NiP (Pbca)
functional: r2SCAN with spin–orbit coupling
remark: The undoped crystal's own electrons and holes change the coefficient by 10 μV/K or more up to 10²¹ per cm³ at 300 K, up to 10²¹ at 600 K and up to 10²¹ at 900 K, and the second set's often at heavier doping and lower temperature too. Those values, of which some even have their sign reversed, hang on the overlap, and on giving electrons and holes the same relaxation time. r2SCAN can close a real gap. HSE06 gives these bands no gap
intrinsic Seebeck coefficient at 300 K with DOS scattering: -18 uV/K
intrinsic Seebeck coefficient at 600 K with DOS scattering: -29 uV/K
intrinsic Seebeck coefficient at 900 K with DOS scattering: -32 uV/K

B1 PbTe
functional: r2SCAN with spin–orbit coupling
remark: The undoped crystal's own electrons and holes change the coefficient by 10 μV/K or more up to 10¹⁸ per cm³ at 300 K, up to 10¹⁹ at 600 K and up to 10²⁰ at 900 K, and the second set's often at heavier doping and lower temperature too. Those values hang on the gap, and on giving electrons and holes the same relaxation time. r2SCAN usually makes a gap too narrow. HSE06 gives these bands a gap of 0.19 eV
intrinsic Seebeck coefficient at 300 K with DOS scattering: -84 uV/K
intrinsic Seebeck coefficient at 600 K with DOS scattering: -87 uV/K
intrinsic Seebeck coefficient at 900 K with DOS scattering: -72 uV/K

Sr$_3$GaN$_3$ (P6$_3$/m)
functional: HSE06 with spin–orbit coupling
intrinsic Seebeck coefficient at 900 K with DOS scattering: -756 uV/K

SmMgGa (P-62m)
functional: r2SCAN with spin–orbit coupling
remark: The undoped crystal's own electrons and holes change the coefficient by 10 μV/K or more up to 10²⁰ per cm³ at 300 K, up to 10²¹ at 600 K and up to 10²¹ at 900 K, and the second set's often at heavier doping and lower temperature too. Those values, of which some even have their sign reversed, hang on the overlap, and on giving electrons and holes the same relaxation time. r2SCAN can close a real gap. In the DFT code and without spin-orbit coupling, HSE06 gives these bands no gap
intrinsic Seebeck coefficient at 300 K with DOS scattering: 14 uV/K
intrinsic Seebeck coefficient at 600 K with DOS scattering: 11 uV/K
intrinsic Seebeck coefficient at 900 K with DOS scattering: 4 uV/K